First-principles data

crystal, functional, unit cell volume [Å³], number of formula units Z, volume per atom [Å³]
ζ′-Ag2Ga, r2SCAN meta-GGA, 150.9, 3, 16.77